[r2SCAN+U] tetragonal Ra2CuAmO6 in I4/mmm, no. 139: computed smallest direct gap = 0.57 eV, computed band gap with SOC = 0.51 eV
[HSE06] C7H7BBr2O4 in P-1: computed smallest direct gap = 3.47 eV, computed band gap with SOC = 3.43 eV